| crystal | space group | theory | remark | result |
|---|---|---|---|---|
| IrBiF6 | R-3 | r2SCAN meta-GGA | - | unit-cell volume (hexagonal axes) 358.8 Å³; number of atoms in the cell 24 |
| RhSrO3 | Cmcm | r2SCAN meta-GGA | - | conventional cell volume 241.8 Å³; number of atoms in the cell 20 |
| ReMoS4 | Cm | rev-vdW-DF2 | - | unit cell volume 211.7 Å³; number of atoms in the cell 12 |
| Al8ScCa3 | R3m | r2SCAN meta-GGA | - | unit cell volume (hexagonal axes) 731.2 Å³; number of atoms in the cell 36 |
| Hf2C | R-3m | r2SCAN meta-GGA | - | unit cell volume (hexagonal axes, Z = 3) 147.1 Å³ |
| tetragonal ZrO2 | - | r2SCAN meta-GGA | doubtful | unit cell volume (Z = 2) 67.80 Å³; volume per atom 11.30 Å³ |
| CuGeAsSe | Pca21 | r2SCAN meta-GGA | - | unit cell volume (Z = 4) 348.2 Å³ |
| BiSn2Ti8 | C2/m | r2SCAN meta-GGA | - | unit cell volume 410.7 Å³; number of atoms in the cell 22 |
| Zn4LaBa3 | P4/mmm | r2SCAN meta-GGA | - | conventional cell volume 254.0 Å³; number of atoms in the cell 8 |
| Nb2KN3 | R-3m | r2SCAN meta-GGA | - | volume of the unit cell (hexagonal axes) 224.6 Å³; number of formula units Z 3 |
| AgAsSe | Pnma | r2SCAN meta-GGA | - | cell volume V (Z = 4) 307.1 Å³; volume per atom 25.59 Å³ |
| HfZrGe2O8 | P2 | DFT (PBEsol) | - | unit-cell volume 128.3 Å³; number of formula units Z 1; volume per atom 10.69 Å³ |
| Zn4Cd2S3Se3 | P3m1 | Stillinger-Weber (force field) | - | unit cell volume 274.3 Å³; number of formula units Z 1 |
| Ag7Au2 | C2/m | HISS | - | unit cell volume (Z = 2) 317.7 Å³ |
| TaZrSi | Fmmm | PET-OMAD-S (machine-learned potential) | - | volume of the conventional unit cell (Z = 8) 411.1 Å³ |
| GaAl3Mg4As4O4 | P1 | optPBE-vdW | - | unit cell volume 275.7 Å³; number of formula units Z 1 |
| GaZn4Ag5 | P4/mmm | r2SCAN meta-GGA | - | conventional cell volume 157.8 Å³; number of formula units Z 1 |
| Cs2Ge2Br3I3 | Pmmm | DFT-LDA | - | unit cell volume 347.9 Å³; number of formula units Z 1; volume per atom 34.79 Å³ |
| Hf3MgN4 | Pm-3m | AM05 | - | cell volume (8 atoms) 88.90 Å³; volume per atom 11.11 Å³ |
| InCuGe | F-43m | DFT-LDA | - | unit cell volume (Z = 4) 225.5 Å³ |
| Ga3AlO6 | Cm | PBE+D3(BJ) | - | unit cell volume 213.3 Å³; number of formula units Z 2 |
| Fe6OF11 | Cm | r2SCAN+U | - | volume of the unit cell 432.7 Å³; number of atoms in the cell 36; volume per atom 12.02 Å³ |
| In3Ba12O4 | Im-3 | r2SCAN+rVV10 | - | cell volume 1317 Å³; number of formula units Z 2 |
| AuIr6Fe | P4/mmm | MACE-MPA-0 (machine-learned potential) | - | unit cell volume 116.6 Å³; number of atoms in the cell 8; volume per atom 14.57 Å³ |
| ZnTe | F-43m | PBEsol+D3(BJ) | - | unit cell volume (Z = 4) 215.5 Å³ |
| CrScH2 | Pmmm | MACE-MPA-0 (machine-learned potential) | - | unit-cell volume 41.87 Å³; number of atoms in the cell 4 |
| InScS2 | R-3m | r2SCAN meta-GGA | - | unit cell volume (hexagonal axes, Z = 3) 272.6 Å³; volume per atom 22.72 Å³ |
| Mn5Co6Si | Immm | MACE-MPA-0 (machine-learned potential) | - | unit-cell volume (Z = 2) 278.4 Å³ |
| PbCdO3 | R-3 | HSE06 hybrid DFT | - | conventional cell volume (hexagonal axes) 417.5 Å³; number of atoms in the cell 30 |
| BaCaZn2Ge2 | P-6m2 | DFT (PBE) | - | unit cell volume 151.8 Å³; number of formula units Z 1; volume per atom 25.29 Å³ |
| PbGe5 | P63mc | r2SCAN meta-GGA | - | cell volume (12 atoms) 307.6 Å³; volume per atom 25.64 Å³ |
| GaFeHf4 | P4/mcc | HSE06 hybrid DFT | - | unit-cell volume (Z = 2) 233.2 Å³ |